{"compound": "indium tantalate", "space_group": "Cmmm", "method": "LDA", "volume of the conventional unit cell (Z = 2) [Å³]": 144.2}
{"compound": "Lu2Co15Cu2", "space_group": "C2/m", "method": "r²SCAN", "unit-cell volume [Å³]": 474.2, "number of formula units Z": 2}
{"compound": "PtSnHfSe6", "space_group": "P3m1", "method": "r2SCAN+D3(BJ)", "volume of the unit cell [Å³]": 218.4, "number of atoms in the cell": 9, "volume per atom [Å³]": 24.27}
{"compound": "zinc selenide", "method": "GGA-PBE", "unit cell volume (Z = 4) [Å³]": 190.6}
{"compound": "MoTiN2", "space_group": "Pmm2", "method": "GGA-PBEsol", "cell volume [Å³]": 38.44, "number of atoms in the cell": 4}
{"compound": "BiAg3S4", "space_group": "I-42m", "method": "HSE06", "volume of the conventional unit cell [Å³]": 405.4, "number of atoms in the cell": 16}
{"compound": "Ga2Zn3O6", "space_group": "Cm", "method": "GGA-PBE", "volume of the conventional unit cell [Å³]": 255.1, "number of atoms in the cell": 22, "volume per atom [Å³]": 11.60}
{"compound": "Tb4Ba3O9", "space_group": "R32", "method": "r²SCAN", "volume of the unit cell (hexagonal axes, 48 atoms) [Å³]": 829.9}
{"compound": "SrBa", "space_group": "P63/mmc", "method": "r²SCAN", "volume of the conventional unit cell [Å³]": 243.7, "number of formula units Z": 2}
{"compound": "tetradymite-type Sb2SeTe2", "space_group": "R-3m", "method": "PET-OMat-S+D3(BJ) (machine-learned potential)", "volume of the unit cell (hexagonal axes, Z = 3) [Å³]": 450.5}
{"compound": "ordered AlSe0.75S0.25", "space_group": "P3m1", "method": "PET-OMat-S+D3(BJ) (machine-learned potential)", "cell volume V (8 atoms) [Å³]": 189.9}
{"compound": "SnGe2C", "space_group": "P-6m2", "method": "PW91", "cell volume V (8 atoms) [Å³]": 164.7}
{"compound": "BaCu2SnSe4", "space_group": "Ama2", "method": "GGA-PBE", "unit cell volume [Å³]": 881.4, "number of formula units Z": 4}
{"compound": "Y3Cu4B4C3", "space_group": "I4/mmm", "method": "r²SCAN", "unit cell volume [Å³]": 338.5, "number of atoms in the cell": 28}
{"compound": "GaAuZr2", "space_group": "Cmmm", "method": "r²SCAN", "cell volume [Å³]": 153.1, "number of formula units Z": 2}
{"compound": "In2AgNi2Pd", "space_group": "Cmmm", "method": "GGA-PBEsol", "unit-cell volume [Å³]": 209.6, "number of atoms in the cell": 12}
{"compound": "BaBi2O4", "space_group": "C2/m", "method": "r²SCAN", "cell volume [Å³]": 602.8, "number of formula units Z": 4}
{"compound": "Cu4NiLa", "space_group": "P-6m2", "method": "r²SCAN", "unit cell volume (6 atoms) [Å³]": 90.54, "volume per atom [Å³]": 15.09}
{"compound": "phosphonitrilic chloride", "space_group": "Ama2", "method": "rev-vdW-DF2", "cell volume [Å³]": 711.7, "number of formula units Z": 8, "volume per atom [Å³]": 22.24}
{"compound": "potassium dititanate", "space_group": "C2/m", "method": "r²SCAN", "conventional cell volume (18 atoms) [Å³]": 280.4}
{"compound": "δ-Ni2Al3", "method": "GAM", "volume of the conventional unit cell (5 atoms) [Å³]": 68.66, "volume per atom [Å³]": 13.73}
{"compound": "GaAlIn2P2As2", "space_group": "P1", "method": "HSE06", "volume of the conventional unit cell [Å³]": 387.2, "number of atoms in the cell": 16, "volume per atom [Å³]": 24.20}
{"compound": "Fr3HBr2", "space_group": "P-3m1", "method": "HSE06", "unit cell volume (Z = 1) [Å³]": 282.0, "volume per atom [Å³]": 47.00}
{"compound": "InNbO2F2", "space_group": "Pca21", "method": "r2SCAN+rVV10", "cell volume V [Å³]": 369.8, "number of formula units Z": 4}